Calculated properties

| compound | space group | system | method | remark | result | measured |
|---|---|---|---|---|---|---|
| CrIrO₄ | #13 | - | r²SCAN+U | - | on-site magnetic moment m_Cr 2.19 Bohr magnetons; on-site magnetic moment m_Ir -0.59 Bohr magnetons | - |
| Ca₂W₂N₅ | #12 | - | r²SCAN | - | average Ca Bader charge 1.52 e; average W Bader charge 2.35 e; average N Bader charge -1.55 e | - |
| copper indium sulfide (CuInS₂) | #33 | (010)-oriented surface, outermost layer S, subsurface CuIn, from the bulk band edges | r²SCAN | - | E_vac − E_CBM 4.81 eV | CuInS2 (chalcopyrite, I-42d): surface electron affinity 4.04 eV |
| ZrS₂(0001)/SnO(001) | - | - | r²SCAN+rVV10 with HSE06 band edges | - | ΔE_v (ZrS₂ relative to SnO) -1.35 eV; ΔE_c (ZrS₂ relative to SnO) 0.08 eV | - |
| PbSe(111)/Mg₄Nb₂O₉(0001) | - | - | r²SCAN+rVV10 with HSE06 band edges | - | ΔE_v (PbSe relative to Mg₄Nb₂O₉) 3.64 eV | - |
| SiGeO4 | P1 | at 6 GPa | r²SCAN | without LO-TO splitting | highest-frequency Γ mode without LO–TO splitting 1123 1/cm | - |
| CuMnS₄(021) | #14 | - | r²SCAN | - | surface formation energy 0.50 J m⁻² | - |
| Ag₂NpBr₅ | #1 | - | r²SCAN+rVV10 | - | size of the spin moment per neptunium atom with spin-orbit interaction included 3.61 Bohr magnetons; spin contribution to the total magnetic moment with SOC 3.88 μB per formula unit | - |
| ilmenite-type CuVO₃ | #148 | valence-band holes | HSE06+SOC | - | Seebeck coefficient α for a doping density of 1e+18/cm³ at 900 K 479 uV/K; Seebeck coefficient α for a doping density of 1e+19/cm³ at 900 K 693 uV/K; Seebeck coefficient α for a doping density of 1e+20/cm³ at 900 K 502 uV/K; Seebeck coefficient α for a doping density of 1e+21/cm³ at 900 K 303 uV/K | - |
| Na₂Cd₃SnO₆(001) | #70 | - | r²SCAN | - | surface formation energy 0.87 J m⁻² | - |
| MgAu₅Ge | #123 | - | r²SCAN | - | Ge quadrupolar coupling constant C_Q (absolute value) 15.5 MHz; Ge NQR frequency ν_NQR (highest line) 2.58 MHz | - |
| zinc orthovanadate (Zn₃V₂O₈) | #64 | - | r²SCAN | - | magnetic moment 0.00 μB per atom | - |
| Ba₃AgNb₂O₉ | #12 | - | r²SCAN | without LO-TO splitting | highest-frequency Γ mode without LO–TO splitting 803 1/cm | - |
| Fr₃RbNa₂BiAs | #156 | lattice fixed to that of Cs₃RbNa₂BiAs | GGA-PBEsol | - | computed VBM–CBM gap 0.00 eV | - |
| ordered Sr₀.₅Ca₁.₅Si | #26 | - | r²SCAN+SOC | The undoped crystal's own electrons and holes change the coefficient by 10 μV/K or more up to 10¹⁸ per cm³ at 600 K and up to 10¹⁹ at 900 K, and the second set's often at heavier doping and lower temperature too. Those values, of which some even have their sign reversed, hang on the gap, and on giving electrons and holes the same relaxation time. r2SCAN usually makes a gap too narrow. HSE06 gives these bands a gap of 0.81 eV | a-axis Seebeck coefficient α_a (undoped, T = 600 K) -512 uV/K; a-axis Seebeck coefficient α_a (undoped, T = 900 K) -350 uV/K; Seebeck tensor component S_bb at 600 K without doping -494 uV/K; Seebeck tensor component S_bb at 900 K without doping -389 uV/K; undoped thermopower at 600 K with ∇T along c 226 uV/K; undoped thermopower at 900 K with ∇T along c 45 uV/K | - |
| Y₅Rh₄Ir | #123 | - | r²SCAN | - | magnetic polarization J 0.011 T; P(E_F) 4 % | - |
| Li₂BaMnV₂O₈ | #147 | T = 300 K | r²SCAN+U | - | upper cut-off frequency enclosing 50% of the integrated spectral thermal conductivity κ(ω) for 100 nm grains 72 1/cm; upper cut-off frequency enclosing 90% of the integrated spectral thermal conductivity κ(ω) for 100 nm grains 312 1/cm | - |
| InGa₂TeSe₂ | #1 | bromine-on-selenium substitution (Br_Se) (site 4 of 4), site fraction 1/12 | HSE06+D3(BJ) | - | computed maximum bandgap in the neighbourhood of the Fermi energy 1.038 eV; computed E_LUMO − E_HOMO 0.000 eV | - |
| Sr2YPt4Ge3 | P-4m2 | - | r²SCAN | - | 4d orbital population per Y atom (occupied states) 2.1; occupied Y 4d band center relative to the Fermi level -2.93 eV; 5d orbital population per Pt atom (occupied states) 9.1; occupied Pt 5d band center relative to the Fermi level -3.61 eV; 4s orbital population per Ge atom (occupied states) 1.5; occupied Ge 4s band center relative to the Fermi level -9.12 eV | - |
| Sr₂Mg₄Ge₃Si | #115 | - | r²SCAN | - | reflectivity at 450 nm 49 %; reflectivity at 550 nm 39 %; reflectivity at 633 nm 33 %; reflectivity at 650 nm 32 % | - |
| LuAgSSe | #166 | (11-20) plane strained biaxially by +3% | HISS | - | computed minimum vertical band gap 2.584 eV | - |
| Sr₆N₂Te₃ | #167 | T = 300 K | r²SCAN+rVV10 | - | lattice contribution to the thermal conductivity along a within one grain of size 100 nm 1.1 W/m-K; lattice thermal conductivity along the b axis within a single 100 nm grain 1.1 W/m-K; single-grain lattice thermal conductivity κ_l (c axis, 100 nm grain) 1.7 W/m-K | - |
| amorphous Ge₁₄S₁₆Sb₂₀Se₅₀ | - | - | r²SCAN+rVV10 | a learned potential made the glass | constant-volume specific heat (harmonic approximation, 500 K) 0.308 J/(g K); constant-volume specific heat (harmonic approximation, 600 K) 0.310 J/(g K) | - |
| potassium tetraborate (K₂B₄O₇) | #2 | - | r²SCAN shifted to the HSE06 gap | - | n_∞ 1.54; optical dielectric constant 2.38; index of refraction at 589 nm 1.55; optical birefringence (λ → ∞) 0.025; birefringence value (Δn) at λ = 589 nm 0.025; Abbe number V_d 85 | - |